First-principles data

Q: What does r2SCAN meta-GGA give for Ca<sub>2</sub>Ni<sub>3</sub>RhGa<sub>4</sub> in P-4m2, No. 115?
A: The electronic density of states at the Fermi level N(E<sub>F</sub>) is 0.44 per eV per atom.

Q: What does r2SCAN meta-GGA give for MoMnPt<sub>2</sub> in P4/mmm, No. 123?
A: The electronic density of states at the Fermi level N(E<sub>F</sub>) is 0.38 per eV per atom.

Task: estimate the r2SCAN meta-GGA result for Rh5Zn2SnB2 in P4/mbm.
Answer: electronic density of states at the Fermi level N(E<sub>F</sub>) 0.23 per eV per atom

Task: estimate the r2SCAN meta-GGA result for YHfRh in Pnma, No. 62.
Answer: electronic density of states at the Fermi level N(E<sub>F</sub>) 0.81 per eV per atom